crystal; space group; functional; result
InLiTe; Pnma, #62; PBEsol; "conventional cell volume 309.4 Å³; number of formula units Z 4"
Nb3Ge5As; C2, #5; HISS; cell volume (Z = 2) 284.3 Å³
tetragonal strontium hafnate; -; MACE-MPA-0 (machine-learned potential); "unit cell volume (20 atoms) 278.9 Å³; volume per atom 13.95 Å³"
TaAlGe; I4mm, #107; PET-OMat-S (machine-learned potential); "unit cell volume 99.13 Å³; number of atoms in the cell 6"
Y2BiO2; I4/mmm, #139; r²SCAN; "cell volume (10 atoms) 201.9 Å³; volume per atom 20.19 Å³"
Hg3GeTe2F6; P-3m1, #164; r2SCAN+rVV10; "unit cell volume 236.9 Å³; number of formula units Z 1; volume per atom 19.74 Å³"
MgHgS2; P3m1, #156; HSE06; "unit cell volume 97.35 Å³; number of formula units Z 1"
SrNi10Bi6; Pnma, #62; r²SCAN; conventional cell volume (Z = 4) 1277 Å³
Lu3O4F; C2, #5; r²SCAN; "unit cell volume 461.4 Å³; number of atoms in the cell 32"
Pd5ZnSb; P4/mmm, #123; PET-OMAD-S (machine-learned potential); "conventional cell volume 112.7 Å³; number of atoms in the cell 7"
HfZrNb2O8; Pmm2, #25; MACE-MPA-0 (machine-learned potential); unit cell volume (12 atoms) 135.0 Å³
cesium sodium iron chloride double perovskite; -; HSE06; "conventional cell volume 1141 Å³; number of atoms in the cell 40"